According to r²SCAN+rVV10, Ag2SbSeS2 (Cmc21) has an EFG tensor eigenvalue V_zz for Se of 34.0 ×10²¹ V/m², a η of the EFG at Se of 0.37, an EFG tensor eigenvalue V_zz for S of 13.0 ×10²¹ V/m², a η of the EFG at S of 0.43, a magnitude of e²qQ/h at the S site of 21.8 MHz and a maximum sulfur nuclear quadrupole resonance (NQR) frequency of 11.2 MHz. At the r²SCAN+rVV10 level, Bi1 K1 Zn1 (P6_3/mmc) shows an EFG tensor eigenvalue V_zz for K of -0.37 ×10²¹ V/m², a η of the EFG at K of 0.00, a magnitude of e²qQ/h at the K site of 0.543 MHz, a maximum potassium nuclear quadrupole resonance (NQR) frequency of 0.272 MHz, an EFG tensor eigenvalue V_zz for Zn of 9.58 ×10²¹ V/m² and a η of the EFG at Zn of 0.00. At the DFT (r2SCAN) level, In6 Y5 Zr1 (C2/m) shows an EFG tensor eigenvalue V_zz for Zr of 1.36 ×10²¹ V/m², a η of the EFG at Zr of 0.47, a magnitude of e²qQ/h at the Zr site of 5.80 MHz and a maximum zirconium nuclear quadrupole resonance (NQR) frequency of 1.67 MHz. At the r²SCAN+rVV10 level, Cl3 Cs2 Li1 (C2/c) shows an EFG tensor eigenvalue V_zz for Li of 0.058 ×10²¹ V/m², a η of the EFG at Li of 0.24, a magnitude of e²qQ/h at the Li site of 0.056 MHz and a maximum lithium nuclear quadrupole resonance (NQR) frequency of 0.029 MHz. According to r²SCAN+rVV10, ordered La3PTe1.5Se0.5 (C2/m) has an EFG tensor eigenvalue V_zz for P of 0.34 ×10²¹ V/m², a η of the EFG at P of 0.22, an EFG tensor eigenvalue V_zz for Se of 0.32 ×10²¹ V/m² and a η of the EFG at Se of 0.69. According to r²SCAN+rVV10, Br6 Ca1 Ge1 Pb1 (P-31c) has an EFG tensor eigenvalue V_zz for Ge of 0.27 ×10²¹ V/m², a η of the EFG at Ge of 0.00, a magnitude of e²qQ/h at the Ge site of 1.30 MHz, a maximum germanium nuclear quadrupole resonance (NQR) frequency of 0.217 MHz, an EFG tensor eigenvalue V_zz for Br of 18.2 ×10²¹ V/m² and a η of the EFG at Br of 0.88. At the r²SCAN+rVV10 level, Cr1 Te8 Ti4 (C2/m) shows an EFG tensor eigenvalue V_zz for Cr of 0.66 ×10²¹ V/m², a η of the EFG at Cr of 0.14, a magnitude of e²qQ/h at the Cr site of 2.40 MHz and a maximum chromium nuclear quadrupole resonance (NQR) frequency of 1.20 MHz. According to r²SCAN+U, BaVAs2O8 (P21/c) has an EFG tensor eigenvalue V_zz for Ba of 9.24 ×10²¹ V/m², a η of the EFG at Ba of 0.41, a magnitude of e²qQ/h at the Ba site of 52.7 MHz, a maximum barium nuclear quadrupole resonance (NQR) frequency of 27.1 MHz, an EFG tensor eigenvalue V_zz for V of 7.78 ×10²¹ V/m² and a η of the EFG at V of 0.18. According to r²SCAN+U, Ba4 Co1 O12 Os2 (R-3m) has an EFG tensor eigenvalue V_zz for Co of 9.31 ×10²¹ V/m², a η of the EFG at Co of 0.00, a magnitude of e²qQ/h at the Co site of 94.6 MHz and a maximum cobalt nuclear quadrupole resonance (NQR) frequency of 20.3 MHz. According to DFT (r2SCAN), RhPdPt2 (P4/mmm) has an EFG tensor eigenvalue V_zz for Rh of -1.58 ×10²¹ V/m², a η of the EFG at Rh of 0.00, an EFG tensor eigenvalue V_zz for Pd of 0.59 ×10²¹ V/m², a η of the EFG at Pd of 0.00, a magnitude of e²qQ/h at the Pd site of 9.35 MHz and a maximum palladium nuclear quadrupole resonance (NQR) frequency of 2.81 MHz. At the DFT (r2SCAN) level, Rb2UOs3O12 (C2) shows an EFG tensor eigenvalue V_zz for Rb of -1.21 ×10²¹ V/m², a η of the EFG at Rb of 0.69, a magnitude of e²qQ/h at the Rb site of 3.90 MHz and a maximum rubidium nuclear quadrupole resonance (NQR) frequency of 2.10 MHz. According to DFT (r2SCAN), CaMnNiP2 (I-4m2) has an EFG tensor eigenvalue V_zz for Ca of -0.67 ×10²¹ V/m², a η of the EFG at Ca of 0.00, a magnitude of e²qQ/h at the Ca site of 0.657 MHz, a maximum calcium nuclear quadrupole resonance (NQR) frequency of 0.141 MHz, an EFG tensor eigenvalue V_zz for Mn of 0.00 ×10²¹ V/m² and an EFG tensor eigenvalue V_zz for Ni of 0.69 ×10²¹ V/m².